Calculated properties

| crystal | space group | method | result |
|---|---|---|---|
| palladium platinum germanide Pd6PtGe | Cmmm | r2SCAN | energy above the convex hull 52 meV per atom; energy of cohesion 4.46 eV atom⁻¹; N(EF) 0.87 per eV per atom; unrenormalized Sommerfeld coefficient γ0 16.48 mJ/(mol K²); ρ 12.58 g/cm3; formation energy with SOC -0.191 eV atom⁻¹ |
| Fe2NiP | I-4 | r2SCAN | energy above the convex hull 26 meV per atom; energy of cohesion 4.65 eV atom⁻¹; N(EF) 0.50 per eV per atom; unrenormalized Sommerfeld coefficient γ0 4.68 mJ/(mol K²); ρ 7.42 g/cm3 |
| Ag2BrCl3Cu | R-3m | r2SCAN+U | energy above the convex hull 50 meV per atom; N(EF) 0.67 per eV per atom; unrenormalized Sommerfeld coefficient γ0 11.13 mJ/(mol K²); ρ 4.84 g/cm3 |
| MgRhCuGa intermetallic | F-43m | r2SCAN | energy above the convex hull 109 meV per atom; energy of cohesion 3.87 eV atom⁻¹; N(EF) 0.42 per eV per atom; unrenormalized Sommerfeld coefficient γ0 3.96 mJ/(mol K²); ρ 7.79 g/cm3 |
| Mn6RuIr intermetallic | P4/m | r2SCAN | energy above the convex hull 5 meV per atom; energy of cohesion 4.35 eV atom⁻¹; N(EF) 0.60 per eV per atom; unrenormalized Sommerfeld coefficient γ0 11.28 mJ/(mol K²); ρ 9.36 g/cm3; formation energy with SOC -0.249 eV atom⁻¹ |
| Ba8CuGa2 intermetallic | C2/m | r2SCAN | energy above the convex hull 34 meV per atom; energy of cohesion 2.51 eV atom⁻¹; N(EF) 0.63 per eV per atom; unrenormalized Sommerfeld coefficient γ0 16.3 mJ/(mol K²); ρ 4.53 g/cm3 |
| Pr2Tl intermetallic | Pmmn | r2SCAN | energy above the convex hull 0.0 meV per atom; N(EF) 0.59 per eV per atom; unrenormalized Sommerfeld coefficient γ0 4.14 mJ/(mol K²); ρ 8.44 g/cm3; M_tot (excl. 4f) 0.97 μB per formula unit; formation energy with SOC -0.427 eV atom⁻¹ |
| platinum gallium antimonide PtGaSb | F-43m | r2SCAN | energy above the convex hull 139 meV per atom; energy of cohesion 4.13 eV atom⁻¹; N(EF) 0.31 per eV per atom; unrenormalized Sommerfeld coefficient γ0 2.19 mJ/(mol K²); ρ 10.47 g/cm3; formation energy with SOC -0.425 eV atom⁻¹ |
| SrMg2Pd2 intermetallic | I4/mmm | r2SCAN | energy above the convex hull 73 meV per atom; energy of cohesion 3.22 eV atom⁻¹; N(EF) 0.46 per eV per atom; unrenormalized Sommerfeld coefficient γ0 5.40 mJ/(mol K²); ρ 5.17 g/cm3 |
| CaAl7 intermetallic | Fm-3m | r2SCAN | energy above the convex hull 147 meV per atom; energy of cohesion 3.39 eV atom⁻¹; N(EF) 0.34 per eV per atom; unrenormalized Sommerfeld coefficient γ0 6.32 mJ/(mol K²); ρ 2.66 g/cm3 |
| TiPd2Au2 | P21/m | r2SCAN | energy above the convex hull 36 meV per atom; energy of cohesion 4.38 eV atom⁻¹; N(EF) 0.59 per eV per atom; unrenormalized Sommerfeld coefficient γ0 6.95 mJ/(mol K²); ρ 13.66 g/cm3; formation energy with SOC -0.449 eV atom⁻¹ |
| BaAu2Zn2 intermetallic | I4/mmm | r2SCAN | energy above the convex hull 13 meV per atom; energy of cohesion 2.91 eV atom⁻¹; N(EF) 0.41 per eV per atom; unrenormalized Sommerfeld coefficient γ0 4.85 mJ/(mol K²); ρ 9.62 g/cm3; formation energy with SOC -0.552 eV atom⁻¹ |
| Mg14SnSb | P-6m2 | r2SCAN | energy above the convex hull 74 meV per atom; energy of cohesion 1.92 eV atom⁻¹; N(EF) 0.38 per eV per atom; unrenormalized Sommerfeld coefficient γ0 14.6 mJ/(mol K²); ρ 2.67 g/cm3; formation energy with SOC -0.055 eV atom⁻¹ |
| IrLa4STe2 | P2/m | r2SCAN+rVV10 | energy above the convex hull 19 meV per atom; energy of cohesion 5.80 eV atom⁻¹; N(EF) 0.72 per eV per atom; unrenormalized Sommerfeld coefficient γ0 13.68 mJ/(mol K²); ρ 7.13 g/cm3; formation energy with SOC -1.714 eV atom⁻¹ |
| Ir2In3 intermetallic | Immm | r2SCAN | energy above the convex hull 43 meV per atom; energy of cohesion 4.50 eV atom⁻¹; N(EF) 0.39 per eV per atom; unrenormalized Sommerfeld coefficient γ0 4.65 mJ/(mol K²); ρ 12.69 g/cm3; formation energy with SOC -0.192 eV atom⁻¹ |
| manganese iron tin nitride Mn6FeSnN2 | P4/mmm | r2SCAN | energy above the convex hull 23 meV per atom; energy of cohesion 3.98 eV atom⁻¹; N(EF) 0.35 per eV per atom; unrenormalized Sommerfeld coefficient γ0 8.3 mJ/(mol K²); ρ 6.86 g/cm3; formation energy with SOC -0.293 eV atom⁻¹ |